Computed values

BaSeBr (Immm) / DFT-r2SCAN / volume of the unit cell (Z = 4) 443.8 Å³
orthorhombic Mn3FeRu2As3 (Amm2, #38) / SevenNet-l3i5 (machine-learned potential) / unit cell volume (Z = 2) 256.3 Å³ / volume per atom 14.24 Å³
monoclinic CaTe2O5 (P2_1/c, #14) / DFT-r2SCAN / unit-cell volume (32 atoms) 546.9 Å³
rhombohedral Co2CrAsO6 (R3, #146) / r2SCAN+U / volume of the conventional unit cell (hexagonal axes) 297.3 Å³ / number of atoms in the cell 30
EuRuOsP2 (I-4m2) / DFT-r2SCAN / cell volume 175.6 Å³ / number of formula units Z 2
rhombohedral Ca2AuO2I (R-3m, #166) / MACE-MPA-0 (machine-learned potential) / cell volume V (hexagonal axes, 18 atoms) 397.2 Å³
orthorhombic Zr3GeP (Cmcm, #63) / DFT-r2SCAN / conventional cell volume 401.7 Å³ / number of formula units Z 4
trigonal La3Ni2Ru2P4 (P-3m1, #164) / DFT-r2SCAN / cell volume V 207.4 Å³ / number of formula units Z 1
monoclinic Bi2HgO4 (C2/m, #12) / r2SCAN+D4 / cell volume V (14 atoms) 240.7 Å³ / volume per atom 17.19 Å³
A15 Nb3Ir / DFT (LDA) / unit cell volume (Z = 2) 131.2 Å³
2H-BaMnO3 (P63/mmc) / MACE-MPA-0+D3(BJ) (machine-learned potential) / unit-cell volume (Z = 2) 141.3 Å³
rock-salt ScS (Fm-3m, #225) / PET-MAD-S 1.6 (machine-learned potential) / unit cell volume 141.7 Å³ / number of formula units Z 4
trigonal BeCd3SeTe3 (P3m1, #156) / DFT-PBEsol / volume of the conventional unit cell (8 atoms) 236.2 Å³ / volume per atom 29.52 Å³
rhombohedral Nb2Ti3Mn (R-3m, #166) / HSEsol / volume of the unit cell (hexagonal axes, Z = 3) 281.7 Å³ / volume per atom 15.65 Å³
KAgBr2 (R-3m) / optB86b-vdW / unit cell volume (hexagonal axes) 343.3 Å³ / number of formula units Z 3
monoclinic CsKScBiTe4 (P2/m, #10) / DFT-r2SCAN / cell volume (8 atoms) 296.6 Å³
AlB2-type TaB2 / DFT (LDA) / cell volume V 26.51 Å³ / number of formula units Z 1
trigonal Nb2PtS4Se2 (P3m1, #156) / rev-vdW-DF2 / unit cell volume (9 atoms) 183.9 Å³
CsCoSi3O8 (C2) / PBE+U / unit cell volume 836.2 Å³ / number of formula units Z 4 / volume per atom 16.08 Å³
c-ZrO2 / DFT-PBE / cell volume 132.8 Å³ / number of atoms in the cell 12
hexagonal Ti2Mo (P6/mmm, #191) / DFT-r2SCAN / conventional cell volume 49.02 Å³ / number of atoms in the cell 3
TlCuThSe3 (Cmcm) / r2SCAN+rVV10 / unit cell volume (24 atoms) 646.6 Å³
monoclinic BaSrPd2Rh4In8 (P2/m, #10) / DFT-PBEsol / unit cell volume (16 atoms) 347.5 Å³
monoclinic Mn2Ti2O7 (C2/m, #12) / r2SCAN+U / cell volume V 272.4 Å³ / number of atoms in the cell 22
tetragonal K2Li2TeSe (P4mm, #99) / r2SCAN+rVV10 / volume of the unit cell 160.0 Å³ / number of atoms in the cell 6
rhombohedral Tl3CrNp3Se8 (R-3m, #166) / r2SCAN+rVV10 / volume of the conventional unit cell (hexagonal axes) 1346 Å³ / number of formula units Z 3
C40 VSi2 (P6_422, #181) / DFT-PBEsol / unit-cell volume 112.9 Å³ / number of formula units Z 3
orthorhombic Y2Ag2ZnHgGa4 (C222, #21) / DFT-r2SCAN / volume of the conventional unit cell 389.9 Å³ / number of atoms in the cell 20
orthorhombic Na2HfCl6 (P2_12_12_1, #19) / r2SCAN+rVV10 / cell volume V 917.6 Å³ / number of formula units Z 4 / volume per atom 25.49 Å³
Sn (I4/mmm) / GFN1-xTB (tight binding) / unit cell volume 289.9 Å³ / number of atoms in the cell 8 / volume per atom 36.24 Å³
orthorhombic TaNb4N5 (Amm2, #38) / DFT-PBEsol / unit cell volume 212.9 Å³ / number of atoms in the cell 20 / volume per atom 10.65 Å³
hexagonal BN (P-6m2, #187) / optB88-vdW / conventional cell volume (Z = 2) 35.18 Å³